Calculated properties

[r2SCAN with HSE06 band edges] Bi₃In₅S₁₂ [#12], V(In), site 2c at 0 0 0.5 (remark: further charges may be stable): (+1/-3) charge transition level above the VBM = 0.78 eV, (+1/-3) charge transition level below the CBM = 1.31 eV
[HSE06 hybrid DFT] Au₃F₂H₄Li₃ [#8]: maximum zone-centre phonon frequency ω_max of the modelled cell = 2193 cm-1